triclinic AuSb2F12 (P-1)
functional: r2SCAN+rVV10 shifted to the HSE06 gap
onset of direct absorption at 1 per μm: 3.23 eV
theoretical onset above band gap: 0.02 eV
onset of direct absorption at 10 per μm: 6.32 eV
direct absorption at 589 nm: 0.00 per μm
efficiency of an ideal solar cell 0.5 μm thick by direct absorption: 0.9 %

monoclinic Sr3Ni2In3 (C2/m)
functional: r²SCAN
bulk modulus: 39 GPa

cubic Y3MgO (Pm-3m)
functional: r²SCAN
remark: metallic, and in good metals electrons carry most of the heat
electronic thermal conductivity by Wiedemann Franz at 300 K: 25 W/(m K)
bulk over shear modulus: 1.41
longitudinal sound speed: 5.65 km/s
transverse sound speed: 3.41 km/s
mean sound speed: 3.77 km/s
Debye temperature: 397 K
minimum lattice thermal conductivity: 0.87 W/(m K)

cubic Cs2AgRhCl6 (Fm-3m), using the Rb2AgRhCl6 cell parameters
functional: OFR2
electron effective mass: 0.44 m_e

beta-Cu2HgI4
functional: r2SCAN and r2SCAN+rVV10
static dielectric constant: 9.2

monoclinic Ca2(O2)F2(112) surface (C2/m)
functional: r2SCAN+rVV10
surface energy: 0.52 J/m2

orthorhombic Cu2ZnSiS4(010) surface (Pmn21)
functional: r²SCAN
surface energy: 0.29 J/m2

cubic Co2ZnSn (Fm-3m), (110) biaxial strain, ε = +1.6%
functional: r²SCAN
volume: 13.5 Å³/atom

Co2NiPt3Cu6 (C2/m)
functional: r²SCAN
mean distance from Co to its 12 nearest neighbours: 2.574 Å
mean distance from Ni to its 12 nearest neighbours: 2.571 Å

film of cubic La (111) on YZn (111)
functional: r2SCAN+rVV10
work of separation: 2.12 J/m²
shortest distance across: 3.06 Å
contact potential: -0.405 eV

AgSbO3 (Fd-3m), electrons
functional: r2SCAN + SOC
remark: The undoped crystal's own electrons and holes change the coefficient by 10 μV/K or more up to 10¹⁸ per cm³ at 900 K, and the second set's often at heavier doping and lower temperature too. Those values hang on the gap, and on giving electrons and holes the same relaxation time. r2SCAN usually makes a gap too narrow. HSE06 gives these bands a gap of 2.00 eV
highest power factor over relaxation time (300 K): 2.1 ×10¹⁰ W/(m K² s)
highest power factor over relaxation time (600 K): 5.8 ×10¹⁰ W/(m K² s)
highest power factor over relaxation time (900 K): 10 ×10¹⁰ W/(m K² s)

orthorhombic MnFe2Ga3 (Cmmm)
functional: PET-OMat-S (machine-learned potential)
bulk modulus: 105 GPa

tetragonal Cu2ZnGeTe4 (I-4), (110) in-plane biaxial strain of +1%, no out-of-plane cell relaxation
functional: HISS
theoretical smallest direct gap: 1.219 eV
energy relative to the unstrained cell: 2.144 meV/atom
mean in-plane stress, positive in tension: 1.243 GPa

BaLa2Si6 (P6/mmm)
functional: r²SCAN
unscreened plasma energy of free electrons: 5.00 eV
least unscreened plasma energy over polarisations: 3.35 eV
lowest plasmon: 13.14 eV
plasmonic quality −ε1/ε2 at 633 nm: 0.82
sunlight absorbed by an opaque piece: 36 %
daylight through a 10 nm film: 39 %

film of Bi2O2S (021) on PbBr2 (001)
functional: r2SCAN+rVV10
work of separation: 0.349 J/m²
shortest distance across: 2.27 Å
interface dipole: -0.637 eV

triclinic Cd(C2H6OS)2(SCN)2 (P-1)
functional: r2SCAN+rVV10
bulk over shear modulus: 2.25
longitudinal sound speed: 3.50 km/s
transverse sound speed: 1.85 km/s
mean sound speed: 2.07 km/s
Debye temperature: 270 K
minimum lattice thermal conductivity: 0.77 W/(m K)

tetragonal CuGeP2 (I-42d), (001) biaxial strain, ε = -1%
functional: HSE06
remark: without LO-TO splitting
highest zone-center phonon: 366 cm-1

tetragonal CsRa2Nb3O10 (P4/mmm)
functional: r²SCAN
electrons per atom (filled shells, Cs 5p): 5.9
band centre from the valence band top (filled shells, Cs 5p): -6.76 eV
electrons per atom (filled shells, Nb 4d): 2.6
band centre from the valence band top (filled shells, Nb 4d): -3.49 eV
electrons per atom (filled shells, O 2p): 5.0
band centre from the valence band top (filled shells, O 2p): -2.16 eV

filled skutterudite CeOs4P12
functional: LDA
volume: 15.1 Å³/atom

tetragonal BaMg11 (I41/amd)
functional: r²SCAN
remark: metallic, and in good metals electrons carry most of the heat
bulk over shear modulus: 1.20
longitudinal sound speed: 5.73 km/s
transverse sound speed: 3.60 km/s
mean sound speed: 3.96 km/s
Debye temperature: 398 K
minimum lattice thermal conductivity: 0.82 W/(m K)

γ-TiCu (P4/nmm), -1.5% biaxial strain in the (110) plane
functional: HSE06
lowest optical phonon at the zone centre (negative if imaginary): 179.9 cm⁻¹

C20H24CuN2O4 (P-1)
functional: r2SCAN+rVV10
magnetisation: 0.027 T

orthorhombic SrMgF4 (Cmc21)
functional: HSE06
theoretical least direct gap: 9.15 eV

Bi2S6O21 (P-1), Sn on Bi's site, site 2i at 0.09 0.09 0.27, in the growth that favours it most
functional: r2SCAN+rVV10 with HSE06 band edges
formation energy with Fermi level at valence band top (charge 0): 1.60 eV
formation energy with Fermi level at valence band top (charge -1): 3.90 eV

TaIrCuGa (F-43m), 193Ir Mössbauer spectrum
functional: r²SCAN
isomer shift against Ir metal (Ir): 1.06 mm/s
quadrupole splitting (Ir): 0.00 mm/s

trigonal Mn6N (P-31m), (0001) biaxial strain, ε = -0.8%
functional: r2SCAN+rVV10
density of states within about 0.2 eV of the Fermi level: 0.994 states/eV per atom
energy relative to the unstrained cell: 2.134 meV/atom
mean in-plane stress, positive in tension: -4.496 GPa

MnRu5Al6 (Cmmm)
functional: r²SCAN
formation energy: -0.72 eV/atom

PtSTe/MoSSe van der Waals heterostructure
functional: r2SCAN+rVV10
binding energy: 16.01 meV/Å²
spacing: 3.752 Å
interface dipole: -0.053 eV

hexagonal DyNiP (P63/mmc)
functional: r²SCAN
rms displacement at 298 K (Dy, c): 0.072 Å
rms displacement at 298 K (Dy, perpendicular to c): 0.073 Å
rms displacement at 298 K (Ni, c): 0.090 Å
rms displacement at 298 K (Ni, perpendicular to c): 0.068 Å
rms displacement at 298 K (P, c): 0.081 Å
rms displacement at 298 K (P, perpendicular to c): 0.066 Å

tetragonal TaNi6In (P4/mmm)
functional: r²SCAN
field gradient Vzz (Ta): 3.16 ×10²¹ V/m²
field gradient's asymmetry (Ta): 0.00
quadrupole coupling size (Ta): 243 MHz
highest NQR line (Ta): 52.0 MHz
field gradient Vzz (In): 1.27 ×10²¹ V/m²
field gradient's asymmetry (In): 0.00

cubic Sr6UO8 (Fm-3m)
functional: HSE06
theoretical least direct gap: 1.92 eV

orthorhombic GeF2 (P212121)
functional: r2SCAN+rVV10
electron effective mass: 1.10 m_e